BaTa₂O₆ (space group C2/m, #12) by GGA-PBE => cell volume 289.6 Å³, number of formula units Z 2, volume per atom 16.09 Å³
BaMgGeSe₄ (space group Ama2, #40) by r2SCAN+rVV10 => cell volume (28 atoms) 822.6 Å³, volume per atom 29.38 Å³
MoN (space group P63/mmc) by MS1 => cell volume (8 atoms) 80.01 Å³
Ti₃SiSe₈ (space group C2/m, #12) by PET-MAD-S 1.6 (machine-learned potential) => cell volume (24 atoms) 521.9 Å³
CsCN (space group R3m) by r²SCAN => cell volume (hexagonal axes, 9 atoms) 228.4 Å³
Al₂NP (space group Amm2, #38) by r2SCAN+D3(BJ) => cell volume 398.9 Å³, number of atoms in the cell 24
PbSiO3 (space group Pna21) by r²SCAN => cell volume 321.0 Å³, number of formula units Z 4
ScPd2Al3 (space group P6/mmm) by r²SCAN => cell volume (18 atoms) 301.7 Å³, volume per atom 16.76 Å³
LiHfNO (space group P6̄m2, #187) by PET-MAD-S 1.6 (machine-learned potential) => cell volume (4 atoms) 47.34 Å³
LiIrBiAsO₆ (space group R3, #146) by LDA => cell volume (hexagonal axes) 356.4 Å³, number of formula units Z 3
W₂Nb₃C₅ (space group P6̄m2, #187) by r2SCAN+rVV10 => cell volume (10 atoms) 110.2 Å³
PbAs2O6 (space group P-31m) by revTPSS => cell volume (Z = 1) 115.7 Å³